VTi4N5 in Immm, #71 was studied in GFN1-xTB (tight binding), where its cell volume V equals 171.7 Å³, its number of atoms in the cell equals 20 and its volume per atom equals 8.585 Å³. CoFeB2 in Pmn2_1, #31 was studied in PBE, where its unit cell volume (8 atoms) equals 62.95 Å³ and its volume per atom equals 7.869 Å³. Within LDA, CdAs2PbO6 in R3 is found to have a unit cell volume (hexagonal axes) of 448.3 Å³, a number of formula units Z of 3 and a volume per atom of 14.94 Å³. Within r2SCAN, Ba2Mg3Zn6 in Cmmm is found to have a unit cell volume (Z = 2) of 554.2 Å³. Within r²SCAN+U, NiTeO3 in Pbca is found to have a conventional cell volume of 562.0 Å³, a number of formula units Z of 8 and a volume per atom of 14.05 Å³. Within PBE, Ga2Ni3Ho in P-62m, #189 is found to have a unit cell volume of 269.8 Å³ and a number of atoms in the cell of 18. ZnMgO2 in Cm, #8 was studied in MACE-MPA-0 (machine-learned potential), where its unit-cell volume equals 294.1 Å³ and its number of formula units Z equals 6. V2LaBaO6 in P4_2/mmc, #131 was studied in r²SCAN+U, where its volume of the conventional unit cell equals 242.8 Å³, its number of formula units Z equals 2 and its volume per atom equals 12.14 Å³.